DFT results

crystal; symmetry; system; theory; remark; formation energy with Fermi level in mid gap [eV]
phenacite-type Ge3N4; -; H interstitial, defect formation energy minimized over growth conditions; r²SCAN with HSE06 band edges; -; 0.67
SrZr6O2F22; P63mc; antisite Zr on the Sr sublattice, defect formation energy minimized over growth conditions; r²SCAN with HSE06 band edges; "further charges may be stable; The perfect crystal gains by a distortion that a defect or a carrier set off in another calculation, so it is probably unstable at 0 K, and these numbers are for the undistorted form"; -2.74
Cu2ScGaO4; P-3m1; O-site N, 2d (1/3, 2/3, z) with z = 0.42, growth limit where the defect's ΔHf is lowest; r²SCAN with HSE06 band edges; further charges may be stable; 2.90
Sr2CoTaO6; Fm-3m; antisite Ta on the Co sublattice, defect formation energy minimized over growth conditions; r²SCAN with HSE06 band edges; further charges may be stable; -0.87